First-principles data

According to PET-OMAD-S (machine-learned potential), Li4Y3LuPt4Ge4 (P-43m) has a G_Hill of 28.39 GPa, a Young's modulus (Voigt–Reuss–Hill average) of 78.24 GPa, a max. Γ phonon freq. (computed cell) of 345.6 1/cm, an E_mix (ref. LiLuPtGe and LiYPtGe, both F-43m) of -0.031 meV per atom, a Poisson's ratio (Hill) of 0.378 and a longitudinal wave velocity of the polycrystalline aggregate of 3.892 km/s.